SmOs2Si2 (I4/mmm) was studied in r2SCAN meta-GGA (remark: 4f levels left out), where its E_above_hull equals 0.0 meV per atom, its density of states at the Fermi level equals 0.49 per eV per atom, its Sommerfeld constant without mass enhancement equals 5.80 mJ/(mol K²), its crystallographic density D_x equals 11.43 g cm⁻³ and its ΔE_f with SOC equals -0.782 eV per atom.
ScMgNi₁₀ (Pmmm) was studied in r2SCAN meta-GGA, where its E_above_hull equals 72 meV per atom, its crystal binding energy relative to isolated atoms equals 4.47 eV per atom, its density of states at the Fermi level equals 0.77 per eV per atom, its Sommerfeld constant without mass enhancement equals 22.0 mJ/(mol K²) and its crystallographic density D_x equals 7.29 g cm⁻³.
Within r2SCAN meta-GGA, ZrRu₆Ga₅ (Cmmm) is found to have an E_above_hull of 0.0 meV per atom, a crystal binding energy relative to isolated atoms of 5.25 eV per atom, a density of states at the Fermi level of 0.78 per eV per atom, a Sommerfeld constant without mass enhancement of 22.1 mJ/(mol K²) and a crystallographic density D_x of 10.26 g cm⁻³.
NiPd5Au4 (P4/mmm) was studied in r2SCAN meta-GGA, where its E_above_hull equals 16 meV per atom, its crystal binding energy relative to isolated atoms equals 3.96 eV per atom, its density of states at the Fermi level equals 0.53 per eV per atom, its Sommerfeld constant without mass enhancement equals 12.4 mJ/(mol K²), its crystallographic density D_x equals 14.75 g cm⁻³ and its ΔE_f with SOC equals -0.083 eV per atom.
SrGaSi (Pmmm) was studied in r2SCAN meta-GGA, where its E_above_hull equals 0.0 meV per atom, its crystal binding energy relative to isolated atoms equals 3.65 eV per atom, its density of states at the Fermi level equals 0.33 per eV per atom, its Sommerfeld constant without mass enhancement equals 2.31 mJ/(mol K²) and its crystallographic density D_x equals 4.30 g cm⁻³.
Zr₄RhZn (I422) was studied in r2SCAN meta-GGA, where its E_above_hull equals 17 meV per atom, its crystal binding energy relative to isolated atoms equals 5.34 eV per atom, its density of states at the Fermi level equals 0.91 per eV per atom, its Sommerfeld constant without mass enhancement equals 12.84 mJ/(mol K²) and its crystallographic density D_x equals 7.48 g cm⁻³.
Sc₄HfGa₅ (P4/mmm) was studied in r2SCAN meta-GGA, where its E_above_hull equals 72 meV per atom, its crystal binding energy relative to isolated atoms equals 4.26 eV per atom, its density of states at the Fermi level equals 0.58 per eV per atom, its Sommerfeld constant without mass enhancement equals 13.8 mJ/(mol K²), its crystallographic density D_x equals 6.36 g cm⁻³ and its ΔE_f with SOC equals -0.595 eV per atom.
GaGeTe₃ (Cmc2₁) was studied in r2SCAN+rVV10, where its E_above_hull equals 72 meV per atom, its crystal binding energy relative to isolated atoms equals 3.07 eV per atom, its density of states at the Fermi level equals 0.46 per eV per atom, its Sommerfeld constant without mass enhancement equals 5.45 mJ/(mol K²), its crystallographic density D_x equals 5.88 g cm⁻³ and its ΔE_f with SOC equals -0.152 eV per atom.
Nb₂NiSe₂S₄ (C2/m) was studied in r2SCAN+rVV10, where its E_above_hull equals 35 meV per atom, its crystal binding energy relative to isolated atoms equals 4.93 eV per atom, its density of states at the Fermi level equals 0.15 per eV per atom, its Sommerfeld constant without mass enhancement equals 3.24 mJ/(mol K²) and its crystallographic density D_x equals 4.94 g cm⁻³.
Within r2SCAN+rVV10, SrGaAs (Pnma) is found to have an E_above_hull of 19 meV per atom, a crystal binding energy relative to isolated atoms of 3.64 eV per atom, a density of states at the Fermi level of 0.05 per eV per atom, a Sommerfeld constant without mass enhancement of 0.33 mJ/(mol K²) and a crystallographic density D_x of 5.02 g cm⁻³.
Ni₂O(PO₄) (I4₁/amd) was studied in r2SCAN meta-GGA, where its E_above_hull equals 0.0 meV per atom, its crystal binding energy relative to isolated atoms equals 5.07 eV per atom, its density of states at the Fermi level equals 0.09 per eV per atom, its Sommerfeld constant without mass enhancement equals 1.68 mJ/(mol K²) and its crystallographic density D_x equals 4.61 g cm⁻³.
Within r2SCAN meta-GGA, BaCu₃Al₂ (Cmcm) is found to have an E_above_hull of 4 meV per atom, a crystal binding energy relative to isolated atoms of 3.74 eV per atom, a density of states at the Fermi level of 0.46 per eV per atom, a Sommerfeld constant without mass enhancement of 6.48 mJ/(mol K²) and a crystallographic density D_x of 5.64 g cm⁻³.
Dy₃NiSi₂ (Pnma) was studied in r2SCAN meta-GGA, where its E_above_hull equals 0.0 meV per atom, its density of states at the Fermi level equals 0.41 per eV per atom, its Sommerfeld constant without mass enhancement equals 5.76 mJ/(mol K²), its crystallographic density D_x equals 7.72 g cm⁻³ and its net magnetic moment excluding 4f moments equals 0.87 μB per formula unit.
Y3GaSi (Cmmm) was studied in r2SCAN meta-GGA, where its E_above_hull equals 31 meV per atom, its crystal binding energy relative to isolated atoms equals 4.68 eV per atom, its density of states at the Fermi level equals 0.38 per eV per atom, its Sommerfeld constant without mass enhancement equals 4.55 mJ/(mol K²) and its crystallographic density D_x equals 4.92 g cm⁻³.
ScCu₄Au (F-43m) was studied in r2SCAN meta-GGA, where its E_above_hull equals 0.0 meV per atom, its crystal binding energy relative to isolated atoms equals 4.17 eV per atom, its density of states at the Fermi level equals 0.54 per eV per atom, its Sommerfeld constant without mass enhancement equals 7.68 mJ/(mol K²), its crystallographic density D_x equals 10 g cm⁻³ and its ΔE_f with SOC equals -0.339 eV per atom.
Nb2BeB (Amm2) was studied in r2SCAN meta-GGA, where its E_above_hull equals 0.0 meV per atom, its crystal binding energy relative to isolated atoms equals 6.28 eV per atom, its density of states at the Fermi level equals 0.41 per eV per atom, its Sommerfeld constant without mass enhancement equals 3.84 mJ/(mol K²) and its crystallographic density D_x equals 6.98 g cm⁻³.